First-principles data

intermetallic Na₄CuAuBi₂ (space group C2/m, monoclinic) by r2SCAN+rVV10 → volume of the conventional unit cell 406.4 Å³, number of atoms in the cell 16, volume per atom 25.40 Å³
LaRh2InPb (space group I4mm) by DFT (PBE) → volume of the conventional unit cell 237.0 Å³, number of formula units Z 2, volume per atom 23.70 Å³
intermetallic ZrPd₅ (space group C2/m, monoclinic) by r2SCAN meta-GGA → volume of the conventional unit cell 188.4 Å³, number of atoms in the cell 12, volume per atom 15.70 Å³
iron nickel silicide FeNiSi₂ (space group P2₁, monoclinic) by SevenNet-0 (machine-learned potential) → volume of the conventional unit cell (Z = 2) 89.89 Å³
lithium silver ruthenium oxide LiAg₃Ru₂O₆ (space group C2/m, monoclinic) by r2SCAN meta-GGA → volume of the conventional unit cell 293.9 Å³, number of atoms in the cell 24
Ge₂O₃H₂ (space group R3̄, rhombohedral) by HSE06+D3 → volume of the conventional unit cell (hexagonal axes, 84 atoms) 1172 Å³, volume per atom 13.96 Å³
scandium gallium silicide Sc₄Ga₅Si₃ (space group Cm, monoclinic) by PET-OMAD-S (machine-learned potential) → volume of the conventional unit cell 411.3 Å³, number of atoms in the cell 24
TaLa₂SbO₈ (space group Cm, monoclinic) by HSE06 hybrid DFT → volume of the conventional unit cell (Z = 2) 326.9 Å³, volume per atom 13.62 Å³
intermetallic YHfAg₆ (space group P4mm, tetragonal) by r2SCAN meta-GGA → volume of the conventional unit cell 154.0 Å³, number of formula units Z 1
ZrLiAsO₅ (space group C2/c, monoclinic) by HSE06 hybrid DFT → volume of the conventional unit cell (Z = 4) 427.9 Å³
lanthanum nickel antimonide LaNiSb (space group P6₃/mmc, hexagonal) by DFT (PBEsol) → volume of the conventional unit cell 137.7 Å³, number of formula units Z 2
intermetallic Li₂Y₂Co₁₅ (space group R3̄m, rhombohedral) by r2SCAN meta-GGA → volume of the conventional unit cell (hexagonal axes, 57 atoms) 729.6 Å³